| crystal | space group | system | functional | remark | result |
|---|---|---|---|---|---|
| CuAsO4 | C2/m, No. 12 | Mo-for-As substitution | DFT-HSE06 | further charges may be stable | transition level ε(0/+) measured down from the CBM 0.96 eV |
| Ge2P2S6 | Pc, No. 7 | - | r²SCAN+rVV10 | - | hole mass along an axis tilted 16° from [10−1] 1.1 mₑ; m_h* along b 1.7 mₑ; hole mass along an axis tilted 21° from [101] 4.6 mₑ |
| CS2 | R-3c, No. 167 | P = 2 GPa | HSE06+D3(BJ) | - | lowest zone-center optical phonon frequency (negative if imaginary) 21.27 cm^-1 |
| C3H6N8O3 | P21/c | - | r²SCAN+rVV10 | - | effective mass of electrons along the crystallographic b axis 2.5 mₑ; conduction-band effective mass at 4° from [101] 3.6 mₑ; conduction-band effective mass at 2° from [10−1] 5.8 mₑ |
| Rh12Zr4P | Im-3m, No. 229 | - | DFT-r2SCAN | - | lightness (L*) 80; colour parameter a* -1; b* (CIELAB color) -2; C*_ab 2 |
| hexagonal P4O10 | R3c, No. 161 | - | r²SCAN+rVV10 | - | E(VB) − E(VB−1) 0.00 eV |
| TiGeO4 | Cmmm, No. 65 | - | DFT-r2SCAN | - | unit-cell parameter a 6.384 Å; lattice parameter b 6.420 Å; lattice parameter c 2.894 Å; mass density 5.166 g/cm^3; average nearest-neighbor distance ⟨d_NN⟩ 1.906 Å; mean Ti–neighbor distance (6 nearest neighbors) 1.950 Å |
| CaTiSiO5 | C2/c | interstitial H | r²SCAN with HSE06 band edges | further charges may be stable | PL FWHM (300 K, hole capture, initial charge 0) 0.72 eV |
| CF-type Al2CaO4 | - | - | an optimally tuned hybrid (PBE-based) | - | computed difference between the minimum direct gap and the fundamental gap with the optimally tuned hybrid functional 0.00 eV; tuned fraction of short-range exact exchange 32.6 %; spread of the Wannier function used for tuning 0.97 Å² |
| Zn3Cu2Sr2 | C2/m, No. 12 | - | DFT-r2SCAN | - | strontium electric field gradient (V_zz) -7.37 ×10²¹ V/m²; EFG asymmetry parameter η at the Sr site 0.80; size of the Sr NMR quadrupolar coupling C_Q 54.3 MHz; highest NQR transition frequency for Sr 8.57 MHz; copper electric field gradient (V_zz) 4.97 ×10²¹ V/m²; EFG asymmetry parameter η at the Cu site 0.28 |
| V3UO10 | P-1, No. 2 | - | r²SCAN+U | - | hole mass along an axis tilted 15° from [1−1−1] 11 mₑ; hole mass along an axis tilted 21° from [01−1] 15 mₑ |
| Ni21V2B6 | Fm-3m, No. 225 | - | DFT-r2SCAN | - | N(E_F) 0.74 per eV per atom |